Simulation summary

When SrCa2Sb2 in P-3m1 is calculated with diffusion Monte Carlo on cohesion (with LDA's fixed nodes), the E_coh (DMC) is 3.34 eV/atom.